r2SCAN+SOC run on TaMnB4 (P6/mmm, #191) finished: MAE density = -1.71 MJ/m³, E_MCA = -0.55 meV per magnetic atom, total spin magnetisation (μ₀M_spin) = 0.66 T
r2SCAN shifted to the HSE06 gap run on Ba7Sn(BO3)6 (R-3, #148) finished: ordinary index n_o at 589 nm (E ⊥ c) = 1.76, refractive index for 589 nm light polarised parallel to the c-axis = 1.75